DFT results

orthorhombic CrLaO3 [Pnma], temperature: 600 by r2SCAN+U (remark: without scattering by spins) => lattice thermal conductivity in its best direction at 600 K by the Boltzmann equation in r2SCAN+U 3.45 W/(m K), mean lattice thermal conductivity with one isotope of each element at 600 K by the Boltzmann equation in r2SCAN+U 3.20 W/(m K), lattice thermal conductivity along a at 600 K by the Boltzmann equation in r2SCAN+U 3.37 W/(m K), lattice thermal conductivity along b at 600 K by the Boltzmann equation in r2SCAN+U 2.74 W/(m K), lattice thermal conductivity along c at 600 K by the Boltzmann equation in r2SCAN+U 3.45 W/(m K)